First-principles data

Crystal	Symmetry	Method	Result
Li6CuCo2O6F3	P-31m	harmonic phonons (r2SCAN+U, with PBEsol+U's Born charges)	first phononic bandgap edge ratio f_upper/f_lower from r2SCAN+U (1 when there is no gap) 1; phonon zero-point energy EZP from r2SCAN with a Hubbard U correction 71.4 meV per atom; r2SCAN+U vibrational entropy S_vib at 298 K 268 J/(mol K); phonon heat capacity at 298 K in the harmonic approximation (r2SCAN+U) 337 J/(mol K)
BeCo2O4	Fd-3m	r2SCAN+U, harmonic	first phononic bandgap edge ratio f_upper/f_lower from r2SCAN+U (1 when there is no gap) 1; phonon zero-point energy EZP from r2SCAN with a Hubbard U correction 94.6 meV per atom; r2SCAN+U vibrational entropy S_vib at 298 K 70.0 J/(mol K)